Calculated properties

Compound, Space group, Case, Method, Remark, Surface energy [J/m2], observed
rock-salt YN (001) surface, -, 12.3 Å film, PW91, doubtful: it includes the strain energy of another functional's geometry, 0.99, -
AuGaTe₂ (112̄0) surface, #156, 8.8 Å film, PET-OMat-S (machine-learned potential), -, 0.07, -
bcc Cr (111) surface, -, 6.5 Å film, WC, doubtful: it includes the strain energy of another functional's geometry, 3.87, "Cr (bcc, Im-3m): mean surface energy = 2.2 J/m²"
BaRu₃C (100) surface, #221, another cut, r2SCAN, -, 1.04, -
Li₄TeI₂ (0001) surface, #166, -, r²SCAN+rVV10, -, 0.08, -
h-BN (0001) surface, -, -, r²SCAN+D4, -, 0.17, -
Pd₂ZrAl (011̄8) surface, #166, -, r2SCAN, -, 1.75, -
TiVSi₄ (001) surface, #13, 8.1 Å film, rev-vdW-DF2, doubtful: it includes the strain energy of another functional's geometry, 2.53, -
CdZnTe₂ (110) surface, #122, 11.1 Å film, PBEsol, -, 0.31, -
Sc5Pt9Si7, P-6, (21-31) surface, r2SCAN, -, 1.64, -
HfZrO4, P21, (10-1) surface, r2SCAN, -, 1.70, -
ThHf2Bi, Cmcm, (010) surface, r2SCAN, -, 1.24, -
Y2Sn, P63/mmc, (11-20) surface, r2SCAN, -, 0.87, -
Ag₂HfCl₆ (0001) surface, #162, -, rev-vdW-DF2, -, 0.10, -
NbGeCSi (112̄0) surface, #156, 3.7 Å film, PBE, -, 1.22, -
FeNi4, Immm, "(001) surface, 6.1 Å film", PET-OMat-S (machine-learned potential), -, 2.37, -
RaNiSi (001) surface, #62, no spin, r2SCAN, -, 0.54, -
LiGaGe (112̄0) surface, #186, -, PBE, -, 0.64, -
LiAg₂Ge (110) surface, #225, 11.4 Å film, PBE, -, 0.65, -
Cs₄LiSiO₄ (120) surface, #81, -, PBE, -, 0.04, -
HfTiO4, C2/m, "(100) surface, 15.0 Å film", PBEsol, -, 1.27, -
1T-PtTe₂ (101̄0) surface, -, 7.0 Å film, PBE+D3(BJ)-ATM, -, 0.68, -
CaCo₂Ge₂ (001) surface, #139, "another cut, no spin", r²SCAN+rVV10, -, 1.40, -
B20 RuSi (001) surface, -, 7.1 Å film, r²SCAN+D3(BJ)-ATM, -, 2.58, -
ThNi₂H₂ (101̄1) surface, #191, no spin, r²SCAN+rVV10, -, 1.56, -
Hf₃Ru₂Au₄ (001) surface, #139, -, r2SCAN, -, 1.12, -
ZB GaAs (110) surface, -, 22.0 Å film, AM05, -, 0.66, "surface energy = 0.87 J/m² ((110) face, fracture energy, fracture experiments)"
Cu (111) surface, #225, 8.4 Å film, EAM (force field), -, 1.50, Cu (Fm-3m): mean surface energy = 1.72 J/m² (polycrystal)
Rb2PdBr4, I4/mmm, (101) surface, r²SCAN+rVV10, -, 0.16, -
LaMnSi, P4/nmm, "(100) surface, 10.0 Å film", AM05, doubtful: it includes the strain energy of another functional's geometry, 1.45, -
Ga₃Al₂AsSb₄ (100) surface, #44, 6.4 Å film, r2SCAN, -, 0.64, -
CaHgO₂ (011̄2) surface, #166, -, r²SCAN+rVV10, -, 0.61, -